Computed values

formula & symmetry & case & theory & result \\
\hline
Cu$_{11}$As$_3$ & Amm2, no. 38 & - & r2SCAN & absorption of a small sphere in water (400 to 700 nm) 15 μm²/μm³; absorption of a small sphere in water (700 to 1350 nm) 4.1 μm²/μm³ \\
Fe5Al8 & I-43m & - & r2SCAN & rms displacement along one axis at 0 K (Fe) 0.042 Å; rms displacement along one axis at 0 K (Al) 0.054 Å \\
Nb6RuPd & I4/mmm & - & r2SCAN & mean Bader basin volume (Nb) 16.2 Å³; mean Bader basin volume (Ru) 20.4 Å³; mean Bader basin volume (Pd) 19.0 Å³ \\
La$_6$BiAs$_2$Se$_3$ & C2/m, no. 12 & - & r2SCAN+rVV10 & states at the Fermi level 0.40 per eV per atom \\
LaAlSn & I4$_1$md, no. 109 & - & r2SCAN & permittivity at 633 nm (ε1) 2.6; permittivity at 633 nm (ε2) 13 \\
FeNb$_2$S$_6$ & C2/m, no. 12 & 2D sheet, thickness of 2 layers & rVV10 & cleavage energy 0.46 J/m² \\
Sr$_3$(PO$_4$)$_2$ & Cmce, no. 64 & - & r2SCAN & nearest neighbours (P–O) 1.53 Å; nearest neighbours (Sr–O) 2.43 Å \\
Sr$_2$CuWO$_6$ & I4/m, no. 87 & - & r2SCAN & rms displacement at 298 K (O, c) 0.112 Å; rms displacement at 298 K (O, perpendicular to c) 0.092 Å \\